First-principles data

Q: What does RPBE give for a (100) slab of cubic La8SiTe7 [Fm-3m, No. 225] (remark: on the La4SiTe3 side of (100), next to La and Si)?
A: The E_ads(dissociated N2, adjacent fragments, RPBE) is -1.92 eV.